At the r2SCAN+D3(BJ) level, C4O6 (No. 14) shows a cell volume (Z = 2) of 217.9 Å³ and a volume per atom of 10.90 Å³.
According to MACE-MPA-0 (machine-learned potential), K3NaTe2O6 (No. 147) has a cell volume of 230.7 Å³ and a number of formula units Z of 1.
According to r²SCAN, Na2P2S6 (No. 11) has a cell volume (Z = 2) of 480.8 Å³ and a volume per atom of 24.04 Å³.
At the r2SCAN+D3(BJ) level, AgC2S2O6F6 (P-1) shows a cell volume of 224.1 Å³ and a number of atoms in the cell of 17.